{"formula": "PbLu₂O₄", "sg": "Cmcm, #63", "xc": "HSE06", "calculated smallest direct band-gap energy E_g,dir [eV]": 3.59}
{"formula": "Ra₂AgReO₆", "sg": "Fm3̄m, #225", "xc": "HSE06", "calculated smallest direct band-gap energy E_g,dir [eV]": 2.62}
{"formula": "rhombohedral Sb2Te3", "sg": "R-3m", "xc": "HSE06", "calculated smallest direct band-gap energy E_g,dir [eV]": 0.48}
{"formula": "LuHSe", "sg": "P6₃/mmc, #194", "xc": "HSEsol", "calculated smallest direct band-gap energy E_g,dir [eV]": 2.60, "theoretical density [g/cc]": 9.27, "energy relative to competing phases [meV per atom]": 43}